Calculated properties

* F-43m TaRuSb(100) on I-42m Cu2CdSiTe4(001): r2SCAN+rVV10 work of separation 2.11 J/m², shortest distance across 2.60 Å, interface dipole -0.14 eV